triclinic Cl₁₄CsHf (P1, triclinic)
functional: r²SCAN+rVV10
in-plane hole mass: 11 m_e
density-of-states mass m_d* for holes: 11 m_e
effective valence band density of states (300 K): 9.1e+20 cm⁻³
energy offset ΔE to the next same-spin valence band: 0.03 eV
magnitude of the VBM offset between spin channels: 0.01 eV

RbLaCl4 (Pnma)
functional: r²SCAN+rVV10
number of electrons in occupied 4p states per Rb atom: 6.0
band center ε_4p − E_VBM of occupied Rb states: -8.31 eV
number of electrons in occupied 5d states per La atom: 1.5
number of electrons in occupied 4f states per La atom: 0.2
band center ε_4f − E_VBM of occupied La states: -1.26 eV
number of electrons in occupied 3p states per Cl atom: 5.5